F₆FeW (space group No. 225) by PET-OMat-S (machine-learned potential) → cell volume V 555.2 Å³, number of formula units Z 4
GaO₃Sc (space group No. 140) by DFT-PBEsol → unit cell volume 205.1 Å³, number of atoms in the cell 20
kieserite-type MgH2SeO5 (space group C2/c) by SevenNet-l3i5 (machine-learned potential) → cell volume V 405.9 Å³, number of atoms in the cell 36, volume per atom 11.28 Å³
Ga₂O₆SrTi (space group No. 155) by LAK → cell volume V (hexagonal axes) 339.7 Å³, number of atoms in the cell 30, volume per atom 11.32 Å³
Au₃Ni₄ (space group No. 12) by DFT-r2SCAN → unit cell volume 190.9 Å³, number of formula units Z 2, volume per atom 13.64 Å³
ZnO (space group F-43m) by DFT-PBE → unit cell volume 99.60 Å³, number of atoms in the cell 8
Al₂InP₂Sb (space group No. 156) by PET-OMAD-S (machine-learned potential) → volume of the conventional unit cell 146.2 Å³, number of formula units Z 1
C₂LiNbSc₂ (space group No. 166) by DFT-r2SCAN → unit cell volume (hexagonal axes, Z = 3) 289.1 Å³
FeO₄P (space group No. 181) by DFT-r2SCAN (remark: not the ground state) → unit-cell volume 286.7 Å³, number of formula units Z 3
NaO₄ScTi (space group No. 26) by DFT-r2SCAN → volume of the conventional unit cell (Z = 4) 306.9 Å³
Al₃Ga₃Hf₂ (space group No. 47) by DFT-r2SCAN → unit cell volume 133.4 Å³, number of formula units Z 1
CNbRuZr (space group No. 186) by r2SCAN+SOC → unit-cell volume 117.0 Å³, number of formula units Z 2
Ag₅Li₃O₄ (space group No. 12) by DFT-r2SCAN → cell volume V (Z = 2) 353.8 Å³
AlMo₂Ti₃ (space group No. 123) by MACE-MPA-0 (machine-learned potential) → conventional cell volume (Z = 1) 96.80 Å³
LiSbTe₂ (space group No. 166) by r2SCAN+rVV10 → cell volume V (hexagonal axes, Z = 3) 337.0 Å³
Rb4CaSb2 (space group R-3m) by r2SCAN+rVV10 → cell volume V (hexagonal axes, 21 atoms) 1139 Å³
Fe₆SnZn (space group No. 10) by DFT-PBE → cell volume 107.2 Å³, number of formula units Z 1
S₂Te₄W₃ (space group No. 1) by optPBE-vdW → unit cell volume 223.1 Å³, number of formula units Z 1
LiPdTi₂ (space group No. 225) by DFT-PBE → conventional cell volume 253.0 Å³, number of formula units Z 4
Cl₆LiRb₂Sc (space group No. 225) by DFT-r2SCAN → volume of the conventional unit cell (40 atoms) 1029 Å³
Sb4Ta2O11 (space group P-1) by DFT-r2SCAN → conventional cell volume (34 atoms) 499.1 Å³
O₄TiV (space group No. 119) by DFT-PBE → volume of the unit cell 136.1 Å³, number of atoms in the cell 12
Hf3ZrCo4Ni4In4 (space group P-43m) by HSE12s → unit cell volume 252.0 Å³, number of atoms in the cell 16
AlLaNi (space group No. 12) by DFT-PBEsol → volume of the unit cell (Z = 4) 241.9 Å³, volume per atom 20.16 Å³